Ta2Ca2O7 (110) surface (space group C2/m), t_film = 10.9 Å | AM05 | surface electron affinity χ 1.9 eV
La3NiInS7 (space group P63), (10-10) surface, ending in half a plane of Ni over S, from the bulk band edges | DFT-r2SCAN | surface electron affinity χ 4.2 eV
In2NaI3 (001) surface (space group Immm), t_film = 14.3 Å | DFT-PBEsol | surface electron affinity χ 3.2 eV
IrTi3Sr4O12 (110) surface (space group P4/m), Sr4O4 termination above 2 O, from the bulk band edges | DFT-HSE06 | surface electron affinity χ 1.8 eV
AuK5P2 (11-20) surface (space group R-3m), t_film = 13.9 Å | DFT-HSE06 | surface electron affinity χ 1.9 eV
NbSr2O3N (100) surface (space group Cmcm), O termination above Sr, from the bulk band edges | DFT-r2SCAN | surface electron affinity χ 2.0 eV
CdZn7Se8 (space group F-43m), (210) surface, ending in Se (out of 3 Se) over Se, from the bulk band edges | DFT-r2SCAN | surface electron affinity χ 4.7 eV
α-AlLiSi2O6 (001) surface, t_film = 9.8 Å | v2-sregTM | surface electron affinity χ 2.9 eV
KNbF6 (space group P42/mcm), (110) surface, ending in F over 2 F, from the bulk band edges | DFT-r2SCAN | surface electron affinity χ 3.7 eV
NbRb2O3F (100) surface (space group I4mm), t_film = 6.0 Å | DFT (LDA) | surface electron affinity χ 2.9 eV
SnPb3Te4 (010) surface (space group Pmn2_1), Te termination above Sn, from the bulk band edges | r2SCAN+rVV10 | surface electron affinity χ 3.7 eV
half-Heusler PtYSb (311) surface, a half layer of Y termination above Sb, from the bulk band edges | DFT-r2SCAN | surface electron affinity χ 2.6 eV
BaReH9 (space group P63/mmc), (11-24) surface, ending in half a plane of H over H, half a plane of H, half a plane of H and BaReH, from the bulk band edges | DFT-HSE06 | surface electron affinity χ 2.3 eV
Zn2Hg2CdTe5 (100) surface (space group I-4m2), t_film = 6.7 Å | DFT-HSE06 | surface electron affinity χ 3.7 eV
MnBiS2Cl (100) surface (space group Pnma), a half layer of S termination above Bi, from the bulk band edges | DFT-HSE06 | surface electron affinity χ 3.2 eV
MgGa2SnAs4 (space group I-42m), (110) surface, ending in half a plane of Ga2As2 over MgSnAs2, from the bulk band edges | r2SCAN+rVV10 | surface electron affinity χ 4.1 eV
Ba2MgB6O12 (space group R-3), (01-15) surface, ending in 2 O over O, from the bulk band edges | DFT-r2SCAN | surface electron affinity χ 0.7 eV
CuPt-ordered Ga2AsP (space group R3m), (11-20) surface, ending in Ga2AsP over Ga2AsP, from the bulk band edges | DFT-HSE06 | surface electron affinity χ 3.5 eV
GdCu2O4 (space group C2/c), (11-1) surface, ending in O over GdO, from the bulk band edges | DFT-r2SCAN | surface electron affinity χ 4.4 eV
SnPb3Se4 (100) surface (space group I4/mmm), t_film = 12.1 Å | DFT-r2SCAN | surface electron affinity χ 3.3 eV
cubic Ag3PO4 (100) surface, a half layer of Ag termination above 2 O, from the bulk band edges | DFT-r2SCAN | surface electron affinity χ 5.3 eV
Y2IrO6 (space group P21/c), (011) surface, ending in O over Y, O and O, from the bulk band edges | DFT-r2SCAN | surface electron affinity χ 4.6 eV
Nb2BaO6 (100) surface (space group Pbam), O termination above O and O, from the bulk band edges | DFT-r2SCAN | surface electron affinity χ 3.4 eV
NiPr2BaO5 (011) surface (space group Immm), a half layer of Ba termination above O, from the bulk band edges | DFT-HSE06 (remark: 4f levels left out) | surface electron affinity χ 0.2 eV